When MnCo<sub>4</sub>Ge<sub>6</sub> [I-42m, No. 121] is calculated with r²SCAN, the mean energy of a set of vacancies is 1.01 eV.

We ran r²SCAN on V<sub>10</sub>Fe [C2/m, No. 12] and found that its nearest neighbours (V–V) is 2.49 Å and its nearest neighbours (V–Fe) is 2.51 Å.

When free carriers (electrons) in Cu<sub>2</sub>Ga<sub>2</sub>Te<sub>3</sub>S [C2, No. 5] is calculated with HSE06 + spin-orbit coupling, the highest power factor over relaxation time (300 K) is 7.0 ×10¹⁰ W/(m K² s), the highest power factor over relaxation time (600 K) is 24 ×10¹⁰ W/(m K² s) and the highest power factor over relaxation time (900 K) is 44 ×10¹⁰ W/(m K² s).

We ran r²SCAN on the (110) face of YAgW<sub>2</sub>O<sub>8</sub> [C2/m, No. 12] (top layer O, then O and YAgO<sub>2</sub>) and found that its tensile surface stress averaged over directions is 0.5 N/m.

When La<sub>3</sub>Ni<sub>2</sub>Rh<sub>2</sub>As<sub>4</sub> [P-3m1, No. 164] is calculated with r²SCAN, the elastic constant (C11) is 171 GPa, the elastic constant (C12) is 102 GPa, the elastic constant (C13) is 73.4 GPa, the elastic constant (C33) is 161 GPa, the elastic constant (C44) is 57.3 GPa and the elastic constant (C14) is -4.7 GPa.

When Cd incorporated on the Ag sublattice in AgCrP<sub>2</sub>S<sub>6</sub> (silver chromium thiophosphate) [P2/c, No. 13] (1 out of 4) is calculated with r²SCAN (remark: not the ground state; doubtful: it includes the strain energy of another functional's geometry), the substitution energy is -0.48 eV.

When SnGe<sub>2</sub>SeTe<sub>2</sub> [I4/mmm, No. 139] is calculated with PET-OMat-S (machine-learned potential) (remark: without LO-TO splitting), the highest zone-center phonon is 105 cm-1.

When Mg<sub>2</sub>PdO<sub>4</sub> [Cmmm, No. 65] is calculated with RS-DDH, the calculated smallest direct gap is 3.930 eV.

When the (0001) surface of Cu3In2 [P-3m1] (10.8 Å film) is calculated with SevenNet-0 (machine-learned potential), the surface energy is 0.46 J/m2.

When pyrite PdN2 [Pa-3] is calculated with r²SCAN, the volume is 10.6 Å³/atom.

We ran r²SCAN+U shifted to the HSE06 gap on Fe<sub>3</sub>(BO<sub>3</sub>)<sub>2</sub> [Pnnm, No. 58] and found that its refractive index at 589 nm (along a) is 1.90, its refractive index at 589 nm (along b) is 1.87 and its refractive index at 589 nm (along c) is 1.88.

When Ir<sub>2</sub>FeAl [P4/mmm, No. 123] is calculated with r²SCAN, the sizes of spin moments (with spin-orbit coupling, Ir) is 0.52 μB, the sizes of spin moments (with spin-orbit coupling, Fe) is 3.40 μB and the net spin moment (with spin-orbit coupling) is 4.40 μB per formula unit.